Simulation summary

Q: What does r2SCAN+U give for Li3Co2FeO6 (C2/m) (remark: the magnetic order is undecided)?
A: The net magnetic moment is 0.08 μB per atom.

Task: estimate the r2SCAN+rVV10 result for Cu3TiTe3Se (R3m) (remark: metallic, and in good metals electrons carry most of the heat).
Answer: bulk over shear modulus 2.81, longitudinal sound speed 2.93 km/s, transverse sound speed 1.44 km/s, mean sound speed 1.62 km/s, Debye temperature 166 K and minimum lattice thermal conductivity 0.39 W/(m K)